Computed values

- beta-AgVO3 [Cm], point defect Vac_V, site 2a: 0.87 0 0.3: r2SCAN with HSE06 band edges (remark: further charges may be stable) unpaired electrons (charge -1) 2, unpaired electrons (charge -2) 1, unpaired electrons (charge -4) 1, unpaired electrons (charge -5) 0.00
- Tl5Np2Cl12 [P1]: r2SCAN+U mean Bader basin volume (Tl) 34.0 Å³, mean Bader basin volume (Np) 20.0 Å³, mean Bader basin volume (Cl) 34.5 Å³
- Ni5Pt2 [C2/c]: r2SCAN meta-GGA magnetisation 0.64 T, spin polarisation at Fermi level -72 %
- Mn5W(PO4)6 [P1]: r2SCAN+U field gradient Vzz (W) -10.8 ×10²¹ V/m², field gradient's asymmetry (W) 0.66
- Pb2AuI7 [P-1]: r2SCAN+rVV10 hole mass (at 12° from c) 0.68 m_e, hole mass (at 5° from the normal to the ac plane) 1.7 m_e, hole mass (at 17° from a) 3.7 m_e
- AlB2N3 [I-4m2], pressurized to 3 GPa: DFT (PBEsol) lowest optical phonon at the zone centre (negative if imaginary) 330.2 cm⁻¹, mean lattice thermal conductivity at 300 K 205.4 W/(m K), lattice thermal conductivity across the c axis at 300 K 237.1 W/(m K), mean lattice thermal conductivity at 300 K with a single isotope of each element 220.0 W/(m K)
- EuFe2Al8 [Pbam]: r2SCAN meta-GGA states at the Fermi level 0.38 per eV per atom
- BiMgNi2O6 [R3]: HSE06 hybrid DFT theoretical gap of one spin 2.78 eV
- C4H12CaO10 [P-1]: HSE06 hybrid DFT theoretical band gap 6.14 eV
- Mg3PN [P4/mbm]: r2SCAN meta-GGA electron density of states mass 0.52 m_e, effective density of conduction states at 300 K 9.5e+18 per cm³, distance to the next conduction band 0.00 eV, hole mass 0.57 m_e, hole density of states mass 0.97 m_e, effective density of valence states at 300 K 2.4e+19 per cm³
- Th2Rh2Pb [P4/mbm]: Eliashberg theory (on r2SCAN's linear response, with PBEsol's spin-orbit correction) Sommerfeld coefficient γ in r2SCAN, with any correction for spin-orbit coupling 9.55 mJ/(mol K²), superconducting temperature by anisotropic Eliashberg theory in r2SCAN, with any correction for spin-orbit coupling 0.7 K, electron-phonon coupling λ in r2SCAN, with any correction for spin-orbit coupling 0.51, superconducting temperature by isotropic Eliashberg theory in r2SCAN, with any correction for spin-orbit coupling 0.7 K, London penetration depth without defects in r2SCAN, with any correction for spin-orbit coupling 75 nm, coherence length without defects in r2SCAN, with any correction for spin-orbit coupling 556 nm
- Ba2ZnSi2O7 [C2/c], at 600 K: r2SCAN meta-GGA frequency below which heat is carried (50%) 49 cm-1, frequency below which heat is carried (90%) 218 cm-1